First-principles data

Ge2Si3C7 [Amm2]; r2SCAN+rVV10; unit cell volume 324.1 Å³; number of atoms in the cell 24
tetragonal PbSiO₄ [P4̄2₁m]; PET-MAD-S 1.6 (machine-learned potential); unit cell volume (Z = 2) 127.9 Å³
tetragonal Al₆Co [I4/mmm]; DFT (PBE); cell volume V (14 atoms) 209.9 Å³
trigonal arsenic triiodide [P3̄1m]; rev-vdW-DF2; cell volume 305.0 Å³; number of formula units Z 2; volume per atom 38.13 Å³
CsPbBrCl2 [P4/mmm]; DFT (PBE); unit cell volume (5 atoms) 197.3 Å³; volume per atom 39.45 Å³
Lu3NbO7 [Pnma]; DFT (PBEsol); unit cell volume 550.2 Å³; number of atoms in the cell 44; volume per atom 12.50 Å³
hexagonal Ir₃Mo [P6₃/mmc]; DFT (PBEsol); volume of the conventional unit cell (8 atoms) 113.7 Å³
orthorhombic Pb₂SnSTe₂ [Imm2]; PET-OMat-S (machine-learned potential); cell volume 382.6 Å³; number of atoms in the cell 12
tetragonal TaNb₇ [I4/mmm]; DFT (PBEsol); unit-cell volume 280.4 Å³; number of formula units Z 2; volume per atom 17.53 Å³
LaEuP2O8 [I-4m2]; PET-OMat-S (machine-learned potential); conventional cell volume 329.3 Å³; number of formula units Z 2
tetragonal AlRe₂V₃ [P4/mmm]; r2SCAN+rVV10; unit-cell volume 83.39 Å³; number of formula units Z 1
tetragonal Zn₂PdAgTi₈ [I4/mmm]; DFT (r2SCAN); volume of the unit cell 390.9 Å³; number of atoms in the cell 24; volume per atom 16.29 Å³
Al3InGa2As2P4 [C2]; GFN1-xTB (tight binding); unit cell volume 539.6 Å³; number of formula units Z 2; volume per atom 22.48 Å³
chalcopyrite zinc germanium arsenide; DFT (PBE); unit cell volume 375.8 Å³; number of formula units Z 4; volume per atom 23.49 Å³
tetragonal La₁₄CSb₈O₇ [P4bm]; r2SCAN+rVV10; unit cell volume (Z = 2) 1644 Å³; volume per atom 27.40 Å³
orthorhombic WCrF₇ [C222₁]; r2SCAN+U+rVV10; volume of the conventional unit cell 430.6 Å³; number of atoms in the cell 36
Rb2Zn2PAs [P-6m2]; PET-OMat-S (machine-learned potential); volume of the unit cell 169.9 Å³; number of formula units Z 1
BiTe [Fm-3m]; hybrid DFT (HSE06); unit cell volume (Z = 4) 265.1 Å³
tetragonal BeCd₄Te₅ [I4̄]; r2SCANh; cell volume V 641.0 Å³; number of atoms in the cell 20
Rh2FeSn [I4/mmm]; hybrid DFT (HSE06); unit cell volume (8 atoms) 119.2 Å³
trigonal YSiI [P3̄m1]; DFT (PBE); unit-cell volume (6 atoms) 181.7 Å³
monoclinic Au₂CuSr₂ [C2/m]; DFT (r2SCAN); volume of the unit cell 522.8 Å³; number of atoms in the cell 20
orthorhombic CaC₄N₆ [Pnnm]; r2SCAN+rVV10; unit cell volume (22 atoms) 377.1 Å³
Nd2NiMnO6 [P21/c]; r2SCAN+U; volume of the unit cell 228.8 Å³; number of formula units Z 2
monoclinic rubidium carbonate [P2₁/c]; HSEsol; cell volume (24 atoms) 426.7 Å³
orthorhombic Ga₂CuLa [Cmcm]; DFT (r2SCAN); cell volume 313.9 Å³; number of atoms in the cell 16
tetragonal CuRuTiHf [P4mm]; SevenNet-l3i5 (machine-learned potential); volume of the unit cell 64.16 Å³; number of atoms in the cell 4; volume per atom 16.04 Å³
orthorhombic CoBaF₄ [Cmc2₁]; HSE06+D3; unit cell volume (24 atoms) 355.0 Å³
tetragonal NiHoSb₂ [P4/nmm]; DFT (PBEsol); unit cell volume 169.0 Å³; number of formula units Z 2; volume per atom 21.12 Å³
monoclinic ZrSnSiO₆ [P2]; SevenNet-l3i5 (machine-learned potential); unit cell volume 188.0 Å³; number of formula units Z 1; volume per atom 20.89 Å³
monoclinic Al₂B₂PAs₃ [Cm]; HISS; cell volume (Z = 2) 275.4 Å³
tetragonal NbSrO₂ [I4/mmm]; DFT (r2SCAN); unit-cell volume 2432 Å³; number of atoms in the cell 160; volume per atom 15.20 Å³